{"formula": "Cs15Na5CoMo9O40", "sg": "P1", "xc": "r²SCAN+U", "enthalpy of formation [eV/atom]": -2.08}
{"formula": "Mo0.25W0.75Te2 on MoTe2", "xc": "r²SCAN+rVV10", "interlayer binding energy [meV/Å^2]": 17.1, "d_int [angstrom]": 3.90, "interfacial dipole step ΔV [eV]": 0.0107}
{"formula": "orthorhombic LaRhPd intermetallic", "sg": "Imma", "xc": "DFT-r2SCAN", "remark": "metallic, and in good metals electrons carry most of the heat", "ratio of bulk to shear moduli (K/G)": 3.75, "P-wave velocity VP [km/s]": 4.20, "transverse elastic wave velocity vt [km/s]": 1.86, "average sound speed v_avg [km/s]": 2.10, "θD [K]": 234, "κ_min [W/m·K]": 0.62}
{"formula": "rhombohedral scandium carbodiimide", "sg": "R-3c", "case": "interstitial lithium atom (Li_i), in equilibrium with the host's decomposition products", "xc": "r²SCAN with HSE06 band edges", "remark": "further charges may be stable", "charge-state +1 formation energy (EF at the VB maximum) [eV]": -2.39, "charge-state 0 formation energy (EF at the VB maximum) [eV]": 1.67}
{"formula": "tetragonal yttrium nitride (Y4N3)", "sg": "I4/mmm", "xc": "DFT-r2SCAN", "n(Y 4d) per atom summed over filled states": 1.6, "band center ε_4d − EF of occupied Y states [eV]": -2.87, "n(N 2p) per atom summed over filled states": 4.2, "band center ε_2p − EF of occupied N states [eV]": -3.52}
{"formula": "rhombohedral bismuth(III) selenide", "xc": "r²SCAN+D4", "single-crystal elastic constant C33 [GPa]": 30.6, "single-crystal elastic constant C44 [GPa]": 15.0, "single-crystal elastic constant C66 [GPa]": 29.8}
{"formula": "orthorhombic cesium platinum selenide (Cs2PtSe2)", "sg": "Immm", "xc": "r²SCAN+rVV10 shifted to the HSE06 gap", "long-wavelength index of refraction": 2.39, "ε∞": 5.70, "index of refraction n for 589 nm light": 2.58, "static electronic birefringence": 0.567, "Δn at 589 nm": 0.783, "E_onset (direct absorption, α = 1/μm) [eV]": 2.67}
{"formula": "orthorhombic strontium tin sulfide (SrSn4S5)", "sg": "Immm", "xc": "DFT-r2SCAN", "maximum phonon frequency at Γ (simulation cell) [cm⁻¹]": 243.9}
{"formula": "HoCr4Al8", "sg": "I4/mmm", "xc": "DFT-r2SCAN", "mean-field ordering temperature excluding 4f moments [K]": 2790, "θCW without 4f moments [K]": -1560, "energy width of the spin-wave spectrum [meV]": 601}
{"formula": "tetragonal lanthanum protactinium oxide (LaPaO4)", "sg": "P4/mmm", "xc": "DFT-HSE06", "enthalpy of formation [eV/atom]": -3.82}
{"formula": "NbAs2(10-1) (C2/m) covered by ZrB2(10-11) (P6/mmm), lattice match 2", "xc": "r²SCAN+rVV10", "ideal work of separation (W_sep) [J m⁻²]": 1.77, "shortest interatomic distance across the interface [angstrom]": 2.04, "work function difference (film minus the substrate) [eV]": -0.962}
{"formula": "Mg3GeO", "sg": "Pm-3m", "xc": "rev-vdW-DF2", "lowest zone-center optical phonon frequency (negative if imaginary) [cm⁻¹]": 154.6}
{"formula": "tetragonal tungsten molybdenum boride (WMoB2)", "sg": "I-4m2", "xc": "DFT-r2SCAN", "interband contribution to ε2 at 3 eV": 14, "interband contribution to ε2 at 5 eV": 14}
{"formula": "hexagonal Mg2Ag intermetallic", "sg": "P-62m", "xc": "DFT-r2SCAN", "DOS at EF [per eV per atom]": 0.32}
{"formula": "monoclinic Ag4 Cs1 K1 Rb2 S4", "sg": "C2/m", "case": "+2% biaxial strain in (100), no Poisson relaxation", "xc": "DFT-HSE06", "theoretical minimum direct band gap [eV]": 1.319, "total energy per atom referenced to zero strain [meV atom⁻¹]": 7.170, "average in-plane stress (tensile positive) [GPa]": 1.965}
{"formula": "cubic Nb6PdPt intermetallic", "sg": "Pm-3", "xc": "DFT (LDA)", "remark": "doubtful: it includes the strain energy of another functional's geometry", "enthalpy of formation [eV/atom]": -0.28}